- Mn2TiS4 (C2/m): DFT (r2SCAN) nearest neighbours (Ti–S) 2.40 Å, nearest neighbours (Mn–S) 2.42 Å
- RbTlCuBr4 (P-1): r2SCAN+rVV10 mean electron mass 2.70 m_e
- MgCdTeSe (R3m): r2SCAN+rVV10 and r2SCAN mean longitudinal polar phonon 29 meV
- shandite Co3InSnS2: DFT (r2SCAN) density 7.32 g/cm³, energy above competing phases 34 meV/atom, cohesive energy 4.01 eV/atom